Calculated properties

## C₁₃H₁₂Br₂N₂Zn in P1̄
r2SCAN+rVV10 results
Bader partial charge averaged over N sites: -1.35 e
Bader partial charge averaged over H sites: 0.08 e
Bader partial charge averaged over Zn sites: 1.11 e
Bader partial charge averaged over C sites: 0.15 e
Bader partial charge averaged over Br sites: -0.62 e

## SrAu₂InGa in P4/nmm
DFT (r2SCAN) results
Bader partial charge averaged over Sr sites: 1.45 e
Bader partial charge averaged over Au sites: -1.08 e
Bader partial charge averaged over In sites: 0.38 e
Bader partial charge averaged over Ga sites: 0.33 e

## LaSnSb3 in Pbcm
r2SCAN+rVV10 results
Bader partial charge averaged over La sites: 1.48 e
Bader partial charge averaged over Sn sites: 0.28 e
Bader partial charge averaged over Sb sites: -0.58 e

## HgV2O2F8 in P-1
r2SCAN+rVV10 results
Bader partial charge averaged over Hg sites: 1.47 e
Bader partial charge averaged over V sites: 2.43 e
Bader partial charge averaged over O sites: -0.61 e
Bader partial charge averaged over F sites: -0.64 e

## Cs2Pd(SeO3)2 in C2/m
DFT (r2SCAN) results
Bader partial charge averaged over Cs sites: 0.89 e
Bader partial charge averaged over Pd sites: 0.93 e
Bader partial charge averaged over Se sites: 1.96 e
Bader partial charge averaged over O sites: -1.11 e

## Sr₆AgAu in P3̄1c
DFT (r2SCAN) results
Bader partial charge averaged over Sr sites: 0.88 e
Bader partial charge averaged over Ag sites: -2.45 e
Bader partial charge averaged over Au sites: -2.80 e

## C₂₀H₂₀AsF₆O₄S₁₂ in P1̄
r2SCAN+rVV10 results
Bader partial charge averaged over C sites: 0.05 e
Bader partial charge averaged over H sites: 0.08 e
Bader partial charge averaged over As sites: 3.26 e
Bader partial charge averaged over O sites: -1.10 e
Bader partial charge averaged over S sites: 0.23 e
Bader partial charge averaged over F sites: -0.70 e

## NaTlAg₂Te₂ in P3̄m1
r2SCAN+rVV10 results
Bader partial charge averaged over Na sites: 0.85 e
Bader partial charge averaged over Tl sites: 0.45 e
Bader partial charge averaged over Ag sites: 0.04 e
Bader partial charge averaged over Te sites: -0.69 e

## Ti₃Mo₂In in P4/mmm
DFT (r2SCAN) results
Bader partial charge averaged over Ti sites: 1.09 e
Bader partial charge averaged over Mo sites: -1.22 e
Bader partial charge averaged over In sites: -0.82 e

## Eu₆SeO₁₂ in R3̄
DFT (r2SCAN) results
Bader partial charge averaged over Eu sites: 2.05 e
Bader partial charge averaged over Se sites: 2.79 e
Bader partial charge averaged over O sites: -1.26 e

## Y₃CoPd in P2₁/m
DFT (r2SCAN) results
Bader partial charge averaged over Y sites: 1.34 e
Bader partial charge averaged over Co sites: -1.52 e
Bader partial charge averaged over Pd sites: -2.50 e

## Zr₃Ir₂PdZnAl₂ in Amm2
DFT (r2SCAN) results
Bader partial charge averaged over Zr sites: 1.67 e
Bader partial charge averaged over Ir sites: -2.69 e
Bader partial charge averaged over Pd sites: -2.41 e
Bader partial charge averaged over Zn sites: -0.12 e
Bader partial charge averaged over Al sites: 1.45 e

## Sc2Pd4Al3 in Cmce
DFT (r2SCAN) results
Bader partial charge averaged over Sc sites: 1.65 e
Bader partial charge averaged over Pd sites: -2.03 e
Bader partial charge averaged over Al sites: 1.61 e

## Sr₂Zn₃Si in Fmmm
DFT (r2SCAN) results
Bader partial charge averaged over Sr sites: 1.36 e
Bader partial charge averaged over Zn sites: -0.53 e
Bader partial charge averaged over Si sites: -1.15 e

## PdAg2Zn9 in P-1
DFT (r2SCAN) results
Bader partial charge averaged over Pd sites: -0.60 e
Bader partial charge averaged over Ag sites: -0.34 e
Bader partial charge averaged over Zn sites: 0.14 e

## Hf₃Co₅B₂ in P4/mbm
DFT (r2SCAN) results
Bader partial charge averaged over Hf sites: 1.59 e
Bader partial charge averaged over Co sites: -0.69 e
Bader partial charge averaged over B sites: -0.66 e

## La₄RhGa₃ in Pmm2
DFT (r2SCAN) results
Bader partial charge averaged over La sites: 1.22 e
Bader partial charge averaged over Rh sites: -1.46 e
Bader partial charge averaged over Ga sites: -1.14 e

## Zr₂Nb₂Ru in I4/mmm
DFT (r2SCAN) results
Bader partial charge averaged over Zr sites: 1.19 e
Bader partial charge averaged over Nb sites: -0.33 e
Bader partial charge averaged over Ru sites: -1.71 e

## La₃Fe₈B₆ in Fmmm
DFT (r2SCAN) results
Bader partial charge averaged over La sites: 1.34 e
Bader partial charge averaged over Fe sites: 0.15 e
Bader partial charge averaged over B sites: -0.87 e

## sphalerite-type CdTe
r2SCAN+rVV10 results
Bader partial charge averaged over Cd sites: 0.61 e
Bader partial charge averaged over Te sites: -0.61 e

## C₂₀H₁₄I₂N₄O₂ in P1̄
r2SCAN+rVV10 results
Bader partial charge averaged over C sites: 0.25 e
Bader partial charge averaged over O sites: -1.25 e
Bader partial charge averaged over N sites: -1.33 e
Bader partial charge averaged over I sites: 0.47 e

## SrMg₅In₂ in Immm
DFT (r2SCAN) results
Bader partial charge averaged over Sr sites: 1.36 e
Bader partial charge averaged over Mg sites: 1.02 e
Bader partial charge averaged over In sites: -3.24 e

## K2PbSnSb2 in P3m1
r2SCAN+rVV10 results
Bader partial charge averaged over K sites: 0.74 e
Bader partial charge averaged over Pb sites: 0.14 e
Bader partial charge averaged over Sn sites: 0.02 e
Bader partial charge averaged over Sb sites: -0.82 e

## Y₅Co₂Zn in I4/mcm
DFT (r2SCAN) results
Bader partial charge averaged over Y sites: 1.27 e
Bader partial charge averaged over Co sites: -2.02 e
Bader partial charge averaged over Zn sites: -2.34 e